Computed values

r²SCAN predicts that Ba₂NiAu [Amm2] has a Ba 5d PDOS at E_F (states/eV/Ba atom) of 0.66, a Ni 3d PDOS at E_F (states/eV/Ni atom) of 0.50 and an Au 5d PDOS at E_F (states/eV/Au atom) of 0.058.
r²SCAN predicts that YCuGe₂ [P2₁/m] has an Y 4d PDOS at E_F (states/eV/Y atom) of 0.17, a Cu 3d PDOS at E_F (states/eV/Cu atom) of 0.035, a Ge 4s PDOS at E_F (states/eV/Ge atom) of 0.026 and a Ge 4p PDOS at E_F (states/eV/Ge atom) of 0.12.
r²SCAN predicts that Ba₂Zn₅Sn₃ [Ibam] has a Ba 5d PDOS at E_F (states/eV/Ba atom) of 0.37, a Zn 3d PDOS at E_F (states/eV/Zn atom) of 0.008, a Sn 5s PDOS at E_F (states/eV/Sn atom) of 0.036 and a Sn 5p PDOS at E_F (states/eV/Sn atom) of 0.40.
r²SCAN gives BaAu2In5 [C2/m] a Ba 5d PDOS at E_F (states/eV/Ba atom) of 0.35, an Au 5d PDOS at E_F (states/eV/Au atom) of 0.086, an In 5s PDOS at E_F (states/eV/In atom) of 0.11 and an In 5p PDOS at E_F (states/eV/In atom) of 0.28.
r²SCAN predicts that La₂Cu₂Ga₃ [Cmcm] has a La 5d PDOS at E_F (states/eV/La atom) of 0.95, a La 4f PDOS at E_F (states/eV/La atom) of 0.10, a Cu 3d PDOS at E_F (states/eV/Cu atom) of 0.21, a Ga 4s PDOS at E_F (states/eV/Ga atom) of 0.026 and a Ga 4p PDOS at E_F (states/eV/Ga atom) of 0.84.
r²SCAN gives Ca2Pd2Hg [Immm] a Ca 3d PDOS at E_F (states/eV/Ca atom) of 0.35, a Pd 4d PDOS at E_F (states/eV/Pd atom) of 0.12 and a Hg 5d PDOS at E_F (states/eV/Hg atom) of 0.018.
r²SCAN gives ZrCoGa₅ [P4/mmm] a Zr 4d PDOS at E_F (states/eV/Zr atom) of 0.54, a Co 3d PDOS at E_F (states/eV/Co atom) of 0.55, a Ga 4s PDOS at E_F (states/eV/Ga atom) of 0.044 and a Ga 4p PDOS at E_F (states/eV/Ga atom) of 0.16.
r²SCAN predicts that Y₅Co₂Rh [I4/mcm] has an Y 4d PDOS at E_F (states/eV/Y atom) of 0.77, a Co 3d PDOS at E_F (states/eV/Co atom) of 0.65 and a Rh 4d PDOS at E_F (states/eV/Rh atom) of 0.18.
r²SCAN predicts that BaSr₃Zn₄ [P4/mmm] has a Ba 5d PDOS at E_F (states/eV/Ba atom) of 0.86, a Sr 4d PDOS at E_F (states/eV/Sr atom) of 0.74 and a Zn 3d PDOS at E_F (states/eV/Zn atom) of 0.004.
r²SCAN predicts that ScHf₂Cu₄Si₄ [Immm] has a Sc 3d PDOS at E_F (states/eV/Sc atom) of 0.72, a Hf 5d PDOS at E_F (states/eV/Hf atom) of 0.72, a Cu 3d PDOS at E_F (states/eV/Cu atom) of 0.081 and a Si 3p PDOS at E_F (states/eV/Si atom) of 0.14.
r²SCAN gives Hf₅Ge₂Si₂ [Cmce] a Hf 5d PDOS at E_F (states/eV/Hf atom) of 0.83, a Ge 4s PDOS at E_F (states/eV/Ge atom) of 0.014, a Ge 4p PDOS at E_F (states/eV/Ge atom) of 0.20 and a Si 3p PDOS at E_F (states/eV/Si atom) of 0.10.
r²SCAN gives Sr₄Zn₃In [I4/mmm] a Sr 4d PDOS at E_F (states/eV/Sr atom) of 0.59, a Zn 3d PDOS at E_F (states/eV/Zn atom) of 0.004, an In 5s PDOS at E_F (states/eV/In atom) of 0.031 and an In 5p PDOS at E_F (states/eV/In atom) of 0.96.
r²SCAN gives Ho₂Fe₂Si₂C [C2/m] a Ho 5d PDOS at E_F (states/eV/Ho atom) of 0.32, a Fe 3d PDOS at E_F (states/eV/Fe atom) of 0.56, a Si 3p PDOS at E_F (states/eV/Si atom) of 0.14 and a C 2p PDOS at E_F (states/eV/C atom) of 0.089.
r²SCAN predicts that CaZnAl3 [I-4m2] has a Ca 3d PDOS at E_F (states/eV/Ca atom) of 0.23, a Zn 3d PDOS at E_F (states/eV/Zn atom) of 0.008 and an Al 3p PDOS at E_F (states/eV/Al atom) of 0.18.
r²SCAN predicts that Ba9In3O2 [P-3m1] has a Ba 5d PDOS at E_F (states/eV/Ba atom) of 0.73, an In 5s PDOS at E_F (states/eV/In atom) of 0.020, an In 5p PDOS at E_F (states/eV/In atom) of 1.93 and an O 2p PDOS at E_F (states/eV/O atom) of 0.011.
r²SCAN predicts that IrPd2Sn4 [R-3m] has an Ir 5d PDOS at E_F (states/eV/Ir atom) of 0.41, a Pd 4d PDOS at E_F (states/eV/Pd atom) of 0.19, a Sn 5s PDOS at E_F (states/eV/Sn atom) of 0.060 and a Sn 5p PDOS at E_F (states/eV/Sn atom) of 0.28.
r²SCAN predicts that Sr₂Au₃Sn₅ [Ibam] has a Sr 4d PDOS at E_F (states/eV/Sr atom) of 0.28, an Au 5d PDOS at E_F (states/eV/Au atom) of 0.10, a Sn 5s PDOS at E_F (states/eV/Sn atom) of 0.068 and a Sn 5p PDOS at E_F (states/eV/Sn atom) of 0.41.
r²SCAN predicts that Sc4Pd2ZnAl [R-3m] has a Sc 3d PDOS at E_F (states/eV/Sc atom) of 0.71, a Pd 4d PDOS at E_F (states/eV/Pd atom) of 0.25, a Zn 3d PDOS at E_F (states/eV/Zn atom) of 0.009 and an Al 3p PDOS at E_F (states/eV/Al atom) of 0.41.
r²SCAN predicts that double hexagonal close-packed elemental cerium has a Ce 5d PDOS at E_F (states/eV/Ce atom) of 0.54 and a Ce 4f PDOS at E_F (states/eV/Ce atom) of 1.20.
r²SCAN predicts that Co₄Si [I4/m] has a Co 3d PDOS at E_F (states/eV/Co atom) of 0.70 and a Si 3p PDOS at E_F (states/eV/Si atom) of 0.25.
r²SCAN predicts that MnNiRh₂ [I4̄m2] has a Mn 3d PDOS at E_F (states/eV/Mn atom) of 0.39, a Ni 3d PDOS at E_F (states/eV/Ni atom) of 0.99 and a Rh 4d PDOS at E_F (states/eV/Rh atom) of 1.08.
r²SCAN predicts that Ta₆Nb₃Zn [P2₁/m] has a Ta 5d PDOS at E_F (states/eV/Ta atom) of 0.91, a Nb 4d PDOS at E_F (states/eV/Nb atom) of 0.93 and a Zn 3d PDOS at E_F (states/eV/Zn atom) of 0.028.
r²SCAN gives BaNiIrZn [R3m] a Ba 5d PDOS at E_F (states/eV/Ba atom) of 0.32, a Ni 3d PDOS at E_F (states/eV/Ni atom) of 0.87, an Ir 5d PDOS at E_F (states/eV/Ir atom) of 0.68 and a Zn 3d PDOS at E_F (states/eV/Zn atom) of 0.020.
r²SCAN predicts that LaMg₃Cu [P2₁/m] has a La 5d PDOS at E_F (states/eV/La atom) of 1.18, a La 4f PDOS at E_F (states/eV/La atom) of 0.10 and a Cu 3d PDOS at E_F (states/eV/Cu atom) of 0.071.
r²SCAN gives CaSn [Cmcm] a Ca 3d PDOS at E_F (states/eV/Ca atom) of 0.40, a Sn 5s PDOS at E_F (states/eV/Sn atom) of 0.028 and a Sn 5p PDOS at E_F (states/eV/Sn atom) of 0.31.
r²SCAN predicts that Ba₂Pd₅In₃ [Ibam] has a Ba 5d PDOS at E_F (states/eV/Ba atom) of 0.35, a Pd 4d PDOS at E_F (states/eV/Pd atom) of 0.23, an In 5s PDOS at E_F (states/eV/In atom) of 0.077 and an In 5p PDOS at E_F (states/eV/In atom) of 0.58.
r²SCAN predicts that Y₂Pd₃CuAl₄ [P4̄m2] has an Y 4d PDOS at E_F (states/eV/Y atom) of 1.05, a Pd 4d PDOS at E_F (states/eV/Pd atom) of 0.24, a Cu 3d PDOS at E_F (states/eV/Cu atom) of 0.12 and an Al 3p PDOS at E_F (states/eV/Al atom) of 0.61.
r²SCAN gives Fe₂CuGe₂ [Pmma] a Fe 3d PDOS at E_F (states/eV/Fe atom) of 0.49, a Cu 3d PDOS at E_F (states/eV/Cu atom) of 0.049, a Ge 4s PDOS at E_F (states/eV/Ge atom) of 0.006 and a Ge 4p PDOS at E_F (states/eV/Ge atom) of 0.13.
r²SCAN predicts that Pd₃Cu₃In₂ [Pmmm] has a Pd 4d PDOS at E_F (states/eV/Pd atom) of 0.17, a Cu 3d PDOS at E_F (states/eV/Cu atom) of 0.11, an In 5s PDOS at E_F (states/eV/In atom) of 0.056 and an In 5p PDOS at E_F (states/eV/In atom) of 0.38.
r²SCAN predicts that Zr₄ZnSnC₂ [P6̄m2] has a Zr 4d PDOS at E_F (states/eV/Zr atom) of 0.69, a Zn 3d PDOS at E_F (states/eV/Zn atom) of 0.013, a Sn 5s PDOS at E_F (states/eV/Sn atom) of 0.010, a Sn 5p PDOS at E_F (states/eV/Sn atom) of 0.098 and a C 2p PDOS at E_F (states/eV/C atom) of 0.10.
r²SCAN gives YIr₃B [Pm3̄m] an Y 4d PDOS at E_F (states/eV/Y atom) of 0.032, an Ir 5d PDOS at E_F (states/eV/Ir atom) of 0.74 and a B 2p PDOS at E_F (states/eV/B atom) of 0.016.
r²SCAN predicts that Ti₂FePdPt₂Al₂ [P4̄m2] has a Ti 3d PDOS at E_F (states/eV/Ti atom) of 0.80, a Fe 3d PDOS at E_F (states/eV/Fe atom) of 0.55, a Pd 4d PDOS at E_F (states/eV/Pd atom) of 0.33, a Pt 5d PDOS at E_F (states/eV/Pt atom) of 0.28 and an Al 3p PDOS at E_F (states/eV/Al atom) of 0.27.